Simulation summary

## Ta2GaC MAX phase [P63/mmc]
r²SCAN results
isochoric heat capacity (50 K): 22.8 J/(mol K)
isochoric heat capacity (100 K): 51.6 J/(mol K)
isochoric heat capacity (200 K): 72.8 J/(mol K)
isochoric heat capacity (298 K): 83.2 J/(mol K)
isochoric heat capacity (600 K): 94.4 J/(mol K)
isochoric heat capacity (1000 K): 97.6 J/(mol K)

## LuNaO<sub>8</sub>Pd<sub>6</sub> [Pm-3]
r²SCAN results
energy above hull: 0.0 meV/atom
cohesive energy: 4.55 eV/atom
states at Fermi level: 0.14 per eV per atom
unenhanced Sommerfeld coefficient: 5.4 mJ/(mol K²)
density: 8.46 g/cm³